First-principles data

crystal	symmetry	theory	remark	result
GeSe	I4/m	rVV10	-	cell volume V 466.6 Å³; number of formula units Z 8
hcp Y	P63/mmc	PBEsol	-	cell volume V (2 atoms) 62.35 Å³
Tl₂TeS₂	No. 44	r2SCAN+rVV10	-	cell volume V 280.3 Å³; number of formula units Z 2
NbTeF₂	No. 191	r2SCAN+rVV10	-	cell volume V 628.1 Å³; number of atoms in the cell 24
TaF	R-3m	r²SCAN	-	cell volume V (hexagonal axes, 12 atoms) 173.3 Å³; volume per atom 14.44 Å³
TiS₂	No. 194	rev-vdW-DF2	-	cell volume V (Z = 2) 113.9 Å³
USi3	Pm-3m	PBE	-	cell volume V 65.20 Å³; number of formula units Z 1
Ra₂GeTe₂Se₂	No. 11	r2SCAN+rVV10	-	cell volume V (14 atoms) 500.4 Å³; volume per atom 35.74 Å³
Li₇MgCu₄Si₄	No. 215	r²SCAN	-	cell volume V 201.1 Å³; number of formula units Z 1
LuGa₃Al₂P₆	No. 156	PBEsol	-	cell volume V 257.7 Å³; number of formula units Z 1
NbSiC₂	No. 160	r2SCAN+rVV10	-	cell volume V (hexagonal axes, Z = 3) 152.4 Å³
TiZnGe	P4/nmm	r²SCAN	-	cell volume V (Z = 2) 92.64 Å³
TiPdCuIn	No. 216	PBEsol	-	cell volume V 246.7 Å³; number of atoms in the cell 16; volume per atom 15.42 Å³
RbClF₂	No. 140	r2SCAN+rVV10	-	cell volume V 317.3 Å³; number of formula units Z 4
ordered Mg₀.₂₅Cd₀.₅Zn₀.₂₅S	No. 160	PBEsol	-	cell volume V (hexagonal axes, 24 atoms) 547.4 Å³
MnFeNi	No. 156	SevenNet-0 (machine-learned potential)	-	cell volume V 31.95 Å³; number of atoms in the cell 3
Li₃Ni₂PdO₆	No. 12	r2SCAN+U	-	cell volume V (24 atoms) 213.6 Å³
Ta₉As	No. 129	r2SCAN+rVV10	-	cell volume V 356.2 Å³; number of formula units Z 2; volume per atom 17.81 Å³
LiSr3TaO6	R-3c	r²SCAN	-	cell volume V (hexagonal axes, 66 atoms) 931.3 Å³; volume per atom 14.11 Å³
Li₂MgPd₂Sn₂	No. 166	r²SCAN	-	cell volume V (hexagonal axes, 21 atoms) 360.1 Å³; volume per atom 17.15 Å³
HfTiC	Cmmm	PBEsol	-	cell volume V (Z = 4) 172.7 Å³
Zn₂Mo₃O₈	No. 186	rVV10	-	cell volume V (Z = 2) 297.7 Å³
brannerite-type MgV₂O₆	-	HSE06	it relaxed far from the starting structure	cell volume V 238.3 Å³; number of formula units Z 2
NaCl-type CaSe	-	LDA	-	cell volume V (8 atoms) 195.0 Å³
Rb₂PtC₂	No. 164	HSE06	-	cell volume V (Z = 1) 133.2 Å³; volume per atom 26.64 Å³
Ag₂Ga₂Sn	No. 12	r²SCAN	-	cell volume V (10 atoms) 195.0 Å³
double perovskite Ba₂YNbO₆	-	PBE	-	cell volume V (40 atoms) 614.7 Å³; volume per atom 15.37 Å³
HfTlAlP₂	No. 115	PBEsol	-	cell volume V (5 atoms) 122.9 Å³; volume per atom 24.58 Å³
Ti2AuCuSi4	P-4m2	MACE-MPA-0 (machine-learned potential)	-	cell volume V (Z = 1) 116.1 Å³; volume per atom 14.51 Å³
TiGe₂	No. 139	PBE	-	cell volume V 98.48 Å³; number of formula units Z 2
Cs₂HfI₄Br₂	No. 12	r2SCAN+rVV10	-	cell volume V (18 atoms) 730.1 Å³
delafossite CuAlO₂	No. 166	r²SCAN	-	cell volume V (hexagonal axes, 12 atoms) 118.6 Å³